Simulation summary

We ran r2SCAN+SOC on p-type carriers in BaYAgS3 in Cmcm and found that its Seebeck coefficient at 300 K (doping 1e+18 per cm³) is 492 μV/K, its Seebeck coefficient at 300 K (doping 1e+19 per cm³) is 300 μV/K, its Seebeck coefficient at 300 K (doping 1e+20 per cm³) is 149 μV/K and its Seebeck coefficient at 300 K (doping 1e+21 per cm³) is 65 μV/K.
We ran r2SCAN shifted to the HSE06 gap on Ba2Pb3O8 in C2/m and found that its refractive index at long wavelengths is 2.05, its electronic permittivity is 4.19, its refractive index at 589 nm is 2.14, its birefringence at long wavelengths is 0.060, its birefringence at 589 nm is 0.063 and its onset of direct absorption at 1 per μm is 2.87 eV.
We ran rVV10 on ZrSnSe3Te in P3m1 and found that its density of states within about 0.2 eV of the Fermi level is 0.289 states/eV per atom, its shear modulus (Hill average) is 12.71 GPa, its Young's modulus (Hill average) is 33.58 GPa, its elastic constant C11 is 77.92 GPa, its elastic constant C12 is 28.61 GPa and its elastic constant C13 is 13.88 GPa.
When CB electrons in monoclinic lanthanum orthoborate is calculated with HSE06+SOC, the highest power factor over relaxation time (300 K) is 13 ×10¹⁰ W/(m K² s), the highest power factor over relaxation time (600 K) is 26 ×10¹⁰ W/(m K² s) and the highest power factor over relaxation time (900 K) is 37 ×10¹⁰ W/(m K² s).
When ordered Ba0.5Sr1.5Ge in Pmc21 is calculated with r²SCAN, the field gradient Vzz (Ba) is 5.95 ×10²¹ V/m², the field gradient's asymmetry (Ba) is 0.37, the quadrupole coupling size (Ba) is 33.9 MHz and the highest NQR line (Ba) is 17.3 MHz.
We ran r²SCAN on Ca3V2O3S4 in P63 and found that its net magnetic moment is 0.17 μB per atom.
When hexagonal Sm (0001) grown on bcc Mo (110) is calculated with r2SCAN+rVV10, the work of separation is 3.36 J/m², the shortest distance across is 2.81 Å and the contact potential is -1.31 eV.
We ran r²SCAN on Mg8Au6Al in R-3 and found that its electrons per atom (filled shells, Au 5d) is 9.8, its band centre from the Fermi level (filled shells, Au 5d) is -5.16 eV, its electrons per atom (filled shells, Al 3p) is 2.9 and its band centre from the Fermi level (filled shells, Al 3p) is -3.44 eV.
We ran r2SCAN+U on SrCa3V4O12 in Pm and found that its bulk modulus is 181 GPa.
We ran r2SCAN+SOC on NaTlTeSe4 in Cm and found that its calculated band gap is 0.69 eV.
We ran PBEsol on NaLiNb2Se4 in P-3m1 and found that its static dielectric constant is 14.9.
When Ni3AlH in Pm-3m (double counting: fixed, bands: r2scan, kelvin: 600) is calculated with r2SCAN+DMFT at 600 K with a fixed double counting, paramagnetic, the paramagnet's gap by DMFT is 0.0 eV, the mass enhancement by DMFT is 1.23, the electronic heat capacity coefficient γ by DMFT, per formula unit is 1.6 mJ/(mol K²), the paramagnet's largest lasting local moment along one axis by DMFT is 0.02 μB and the largest instantaneous local moment along one axis by DMFT is 0.94 μB.
We ran r2SCAN+U on Mn2Ir3O8 in P4332 (remark: the magnetic order is undecided) and found that its net magnetic moment is 0.31 μB per atom.
When RbTl2I3 in I4/mmm is calculated with r2SCAN+rVV10 shifted to the HSE06 gap, the refractive index at long wavelengths is 2.14, the electronic permittivity is 4.58, the refractive index at 589 nm is 2.27, the birefringence at long wavelengths is 0.018, the birefringence at 589 nm is 0.037 and the Abbe number is 11.
When NdCrOS2 in C2/m (at 600 K) is calculated with r²SCAN, the frequency below which heat is carried in 100 nm grains (50%) is 86 cm-1 and the frequency below which heat is carried in 100 nm grains (90%) is 261 cm-1.
When Y3AgZn3 in C2/m is calculated with r²SCAN, the plasma frequency is 2.99 eV, the rms Fermi velocity is 3.07 ×10⁵ m/s, the resistivity times mean free path is 18.8 ×10⁻¹⁶ Ω m², the lowest plasma frequency is 1.94 eV, the highest plasma frequency is 4.15 eV and the resistivity times mean free path along best axis is 10.2 ×10⁻¹⁶ Ω m².